Crystal & Space group & Theory & Result \\
\hline
Mn5GeB2 & I4/mcm & r2SCAN & cell volume (Z = 4) 342.7 Å³ \\
TaNi5Al4 & P4/mmm & AM05 & cell volume (Z = 1) 121.2 Å³ \\